Simulation summary

At the EAM (force field) level, CoPtNi<sub>2</sub> (space group I4/mmm, No. 139) shows a bulk modulus of 204 GPa. At the RPBE level, Bi<sub>2</sub>Ge<sub>3</sub>O<sub>9</sub> (space group P6<sub>3</sub>/m, No. 176) shows a bulk modulus of 21 GPa. According to r2SCAN meta-GGA, BaCu(PO<sub>4</sub>)F (space group P2<sub>1</sub>2<sub>1</sub>2<sub>1</sub>, No. 19) has a bulk modulus of 85 GPa. According to r2SCAN meta-GGA, langasite-type La<sub>3</sub>Zn<sub>3</sub>SbSi<sub>2</sub>O<sub>14</sub> has a bulk modulus of 120 GPa. According to r²SCAN+U+rVV10, CoBr2 (space group P-3m1) has a bulk modulus of 26 GPa. In experiments on CoBr2 (P-3m1), the bulk modulus is 24.9 GPa. According to r²SCAN+rVV10, NdTeF (space group P4/nmm, No. 129) has a bulk modulus of 80 GPa. According to r²SCANh, Cs<sub>2</sub>CuCl<sub>4</sub> (cesium tetrachlorocuprate) (space group Pnma, No. 62) has a bulk modulus of 14 GPa. As measured, it has a bulk modulus of 15 GPa. According to r2SCAN meta-GGA, TaCo<sub>2</sub>B<sub>3</sub> (space group Pnma, No. 62) has a bulk modulus of 290 GPa. At the r2SCAN meta-GGA level, CaBe2(PO4)2 (space group P21/c) shows a bulk modulus of 93 GPa. According to rev-vdW-DF2, half-Heusler TiCoSb (space group F-43m) has a bulk modulus of 148 GPa. According to r²SCAN+U, CaLaTi<sub>2</sub>O<sub>6</sub> (space group Pc, No. 7) has a bulk modulus of 180 GPa. At the r2SCAN meta-GGA level, Au4Ga3Sn3 (space group P3m1) shows a bulk modulus of 82 GPa.